Simulation summary

Q: What does r²SCAN give for NaAg3Cl4 (Pm-3m) (remark: doubtful: it includes the strain energy of another functional's geometry)?
A: The excess enthalpy over a mechanical mixture of Fm-3m AgCl and Fm-3m NaCl is -1.617 meV atom⁻¹.